DFT results

r2SCAN+rVV10 run on monoclinic PtTe₅ (P2/m) finished: plasma energy = 2.83 eV, rms electron group velocity at EF = 5.67 ×10⁵ m/s, ρ·λ = 37.9 ×10⁻¹⁶ Ω m², smallest principal plasma frequency = 1.47 eV, largest principal plasma frequency = 3.34 eV, resistivity × MFP along the best axis = 28.6 ×10⁻¹⁶ Ω m²
r2SCAN run on orthorhombic Mg₁₄GaSn (Amm2) finished: plasma energy = 5.49 eV, rms electron group velocity at EF = 8.38 ×10⁵ m/s, ρ·λ = 14.4 ×10⁻¹⁶ Ω m², smallest principal plasma frequency = 5.06 eV, largest principal plasma frequency = 5.70 eV, resistivity × MFP along the best axis = 13.6 ×10⁻¹⁶ Ω m²
r2SCAN run on tetragonal LaScMnGe₂ (I4̄m2) finished: plasma energy = 1.13 eV, rms electron group velocity at EF = 2.97 ×10⁵ m/s, ρ·λ = 122 ×10⁻¹⁶ Ω m², smallest principal plasma frequency = 0.86 eV, largest principal plasma frequency = 1.25 eV, resistivity × MFP along the best axis = 103 ×10⁻¹⁶ Ω m²
r2SCAN+U run on monoclinic InVO₂ (C2/m) finished: plasma energy = 1.67 eV, rms electron group velocity at EF = 5.29 ×10⁵ m/s, ρ·λ = 109 ×10⁻¹⁶ Ω m², smallest principal plasma frequency = 0.49 eV, largest principal plasma frequency = 2.29 eV, resistivity × MFP along the best axis = 57.9 ×10⁻¹⁶ Ω m²
r2SCAN run on tetragonal FeRu₂Ir₉ (P4/mmm) finished: plasma energy = 4.94 eV, rms electron group velocity at EF = 4.11 ×10⁵ m/s, ρ·λ = 9.29 ×10⁻¹⁶ Ω m², smallest principal plasma frequency = 4.03 eV, largest principal plasma frequency = 5.33 eV, resistivity × MFP along the best axis = 8.20 ×10⁻¹⁶ Ω m²
r2SCAN run on Y2AuGa (P4/mmm) finished: plasma energy = 4.44 eV, rms electron group velocity at EF = 6.11 ×10⁵ m/s, ρ·λ = 16.0 ×10⁻¹⁶ Ω m², smallest principal plasma frequency = 4.36 eV, largest principal plasma frequency = 4.58 eV, resistivity × MFP along the best axis = 15.0 ×10⁻¹⁶ Ω m²
r2SCAN run on rhombohedral PdPt₃Sb₈ (R3̄) finished: plasma energy = 1.57 eV, rms electron group velocity at EF = 4.02 ×10⁵ m/s, ρ·λ = 84.7 ×10⁻¹⁶ Ω m², smallest principal plasma frequency = 1.53 eV, largest principal plasma frequency = 1.65 eV, resistivity × MFP along the best axis = 79.4 ×10⁻¹⁶ Ω m²
r2SCAN run on Ti2AuN (Cmcm) finished: plasma energy = 2.96 eV, rms electron group velocity at EF = 3.49 ×10⁵ m/s, ρ·λ = 21.8 ×10⁻¹⁶ Ω m², smallest principal plasma frequency = 2.40 eV, largest principal plasma frequency = 3.57 eV, resistivity × MFP along the best axis = 16.4 ×10⁻¹⁶ Ω m²
r2SCAN run on hexagonal Ir₇Sn₄B₃ (P6₃/m) finished: plasma energy = 2.46 eV, rms electron group velocity at EF = 2.94 ×10⁵ m/s, ρ·λ = 28.2 ×10⁻¹⁶ Ω m², smallest principal plasma frequency = 2.15 eV, largest principal plasma frequency = 2.98 eV, resistivity × MFP along the best axis = 20.4 ×10⁻¹⁶ Ω m²
r2SCAN+rVV10 run on monoclinic Bi₃Te₂Se₂ (C2/m) finished: plasma energy = 2.78 eV, rms electron group velocity at EF = 5.34 ×10⁵ m/s, ρ·λ = 36.0 ×10⁻¹⁶ Ω m², smallest principal plasma frequency = 1.58 eV, largest principal plasma frequency = 3.38 eV, resistivity × MFP along the best axis = 25.3 ×10⁻¹⁶ Ω m²
r2SCAN run on rhombohedral MgPt₆Al₈ (R3̄) finished: plasma energy = 4.99 eV, rms electron group velocity at EF = 8.45 ×10⁵ m/s, ρ·λ = 18.1 ×10⁻¹⁶ Ω m², smallest principal plasma frequency = 4.33 eV, largest principal plasma frequency = 5.29 eV, resistivity × MFP along the best axis = 16.5 ×10⁻¹⁶ Ω m²
r2SCAN+rVV10 run on monoclinic Ta₂PdSe₂S₄ (C2/m) finished: plasma energy = 1.92 eV, rms electron group velocity at EF = 4.11 ×10⁵ m/s, ρ·λ = 62.1 ×10⁻¹⁶ Ω m², smallest principal plasma frequency = 0.34 eV, largest principal plasma frequency = 3.13 eV, resistivity × MFP along the best axis = 24.3 ×10⁻¹⁶ Ω m²
r2SCAN run on Hf3TiIr12 (P4/mmm) finished: plasma energy = 5.40 eV, rms electron group velocity at EF = 4.90 ×10⁵ m/s, ρ·λ = 9.10 ×10⁻¹⁶ Ω m², smallest principal plasma frequency = 4.90 eV, largest principal plasma frequency = 5.64 eV, resistivity × MFP along the best axis = 8.46 ×10⁻¹⁶ Ω m²
r2SCAN run on tetragonal CrFeCo₁₄ (P4/mmm) finished: plasma energy = 3.84 eV, rms electron group velocity at EF = 3.11 ×10⁵ m/s, ρ·λ = 13.5 ×10⁻¹⁶ Ω m², smallest principal plasma frequency = 3.71 eV, largest principal plasma frequency = 3.91 eV, resistivity × MFP along the best axis = 13.3 ×10⁻¹⁶ Ω m²
r2SCAN run on tetragonal VW₂B₂ (P4/mbm) finished: plasma energy = 4.73 eV, rms electron group velocity at EF = 4.81 ×10⁵ m/s, ρ·λ = 11.5 ×10⁻¹⁶ Ω m², smallest principal plasma frequency = 3.45 eV, largest principal plasma frequency = 5.26 eV, resistivity × MFP along the best axis = 9.66 ×10⁻¹⁶ Ω m²
r2SCAN run on rhombohedral LaPt₂In (R3̄m) finished: plasma energy = 5.28 eV, rms electron group velocity at EF = 6.82 ×10⁵ m/s, ρ·λ = 13.2 ×10⁻¹⁶ Ω m², smallest principal plasma frequency = 3.89 eV, largest principal plasma frequency = 5.85 eV, resistivity × MFP along the best axis = 11.2 ×10⁻¹⁶ Ω m²
r2SCAN run on tetragonal Mg₄Pd₅Cu (P4/mmm) finished: plasma energy = 5.58 eV, rms electron group velocity at EF = 7.87 ×10⁵ m/s, ρ·λ = 13.3 ×10⁻¹⁶ Ω m², smallest principal plasma frequency = 4.41 eV, largest principal plasma frequency = 6.07 eV, resistivity × MFP along the best axis = 10.9 ×10⁻¹⁶ Ω m²
r2SCAN run on monoclinic V₈Cr₂Mn (C2/m) finished: plasma energy = 3.85 eV, rms electron group velocity at EF = 2.67 ×10⁵ m/s, ρ·λ = 10.1 ×10⁻¹⁶ Ω m², smallest principal plasma frequency = 3.40 eV, largest principal plasma frequency = 4.09 eV, resistivity × MFP along the best axis = 8.45 ×10⁻¹⁶ Ω m²
r2SCAN+U run on tetragonal Sr₂FeSnO₆ (P4/mmm) finished: plasma energy = 2.30 eV, rms electron group velocity at EF = 4.17 ×10⁵ m/s, ρ·λ = 43.6 ×10⁻¹⁶ Ω m², smallest principal plasma frequency = 2.06 eV, largest principal plasma frequency = 2.72 eV, resistivity × MFP along the best axis = 38.4 ×10⁻¹⁶ Ω m²
r2SCAN run on cubic BaPt₃Ge₃ (Pm3̄n) finished: plasma energy = 3.15 eV, rms electron group velocity at EF = 4.35 ×10⁵ m/s, ρ·λ = 23.6 ×10⁻¹⁶ Ω m²
r2SCAN run on orthorhombic ScRuCuZn (Pmmm) finished: plasma energy = 3.53 eV, rms electron group velocity at EF = 5.99 ×10⁵ m/s, ρ·λ = 24.9 ×10⁻¹⁶ Ω m², smallest principal plasma frequency = 3.07 eV, largest principal plasma frequency = 4.00 eV, resistivity × MFP along the best axis = 19.3 ×10⁻¹⁶ Ω m²
r2SCAN run on orthorhombic Sc₄GaO (Cmcm) finished: plasma energy = 2.32 eV, rms electron group velocity at EF = 2.38 ×10⁵ m/s, ρ·λ = 23.2 ×10⁻¹⁶ Ω m², smallest principal plasma frequency = 1.82 eV, largest principal plasma frequency = 2.59 eV, resistivity × MFP along the best axis = 18.4 ×10⁻¹⁶ Ω m²
r2SCAN run on tetragonal SrRhSi₃ (I4mm) finished: plasma energy = 4.27 eV, rms electron group velocity at EF = 6.00 ×10⁵ m/s, ρ·λ = 17.5 ×10⁻¹⁶ Ω m², smallest principal plasma frequency = 4.08 eV, largest principal plasma frequency = 4.62 eV, resistivity × MFP along the best axis = 15.1 ×10⁻¹⁶ Ω m²
r2SCAN run on Sr6InSi2 (Immm) finished: plasma energy = 1.95 eV, rms electron group velocity at EF = 2.97 ×10⁵ m/s, ρ·λ = 52.1 ×10⁻¹⁶ Ω m², smallest principal plasma frequency = 0.77 eV, largest principal plasma frequency = 2.66 eV, resistivity × MFP along the best axis = 36.2 ×10⁻¹⁶ Ω m²